{"formula": "IrNb15N16", "sg": "Fmm2", "case": "dilute Ir impurity", "xc": "DFT (r2SCAN)", "dopant solution energy [eV]": 3.83, "dopant ΔH_sol at saturation [eV]": 4.20, "solute misfit volume ΔV [Å3]": 2.5}
{"formula": "Hf24VGe15", "sg": "Imm2", "case": "dilute V solute", "xc": "DFT-PBEsol", "remark": "with the V on Hf", "dopant solution energy [eV]": 0.25, "dopant ΔH_sol at saturation [eV]": 0.70, "solute misfit volume ΔV [Å3]": -7.3, "Eb (solute–vacancy) [eV]": 0.11}
{"formula": "Ti16PtSi31", "sg": "C2", "case": "dilute Pt impurity", "xc": "DFT (r2SCAN)", "remark": "with the Pt on Ti", "dopant solution energy [eV]": -0.37, "dopant ΔH_sol at saturation [eV]": 1.24, "solute misfit volume ΔV [Å3]": -1.4, "Eb (solute–vacancy) [eV]": 0.92}